First-principles data

| Compound | Symmetry | Method | Volume-normalised absorption cross-section of a small spherical particle in water over 400–700 nm [μm²/μm³] | Volume-normalised absorption cross-section of a small spherical particle in water over 700–1350 nm [μm²/μm³] |
|---|---|---|---|---|
| LaNi2GaGe | P4/nmm, tetragonal | r2SCAN | 22 | 7.0 |
| Mg2Ni2Al3 | C2/m | r2SCAN | 14 | 5.9 |
| Zr5In2Ge2 | Cmce, orthorhombic | r2SCAN | 14 | 5.4 |
| EuYb2SbBr3 | P4/mmm, tetragonal | r2SCAN+rVV10 | 9.5 | 5.2 |
| Mg2Cu3Ge | P63/mmc | r2SCAN | 13 | 4.2 |
| CaNiZn2 | Cmcm, orthorhombic | r2SCAN | 23 | 5.1 |
| Pd2TiTe3 | P21/m, monoclinic | r2SCAN+rVV10 | 15 | 7.8 |
| Zr7Ir2Te2 | Imm2, orthorhombic | r2SCAN | 15 | 5.2 |
| Sc2IrGe3 | Cm, monoclinic | r2SCAN | 12 | 4.4 |
| LaMgCu4Al2 | R-3m, rhombohedral | r2SCAN | 20 | 4.9 |
| Sc2Au4Zn5 | Fmmm, orthorhombic | r2SCAN | 16 | 5.0 |
| Zr4CO | Pnc2, orthorhombic | r2SCAN | 16 | 6.6 |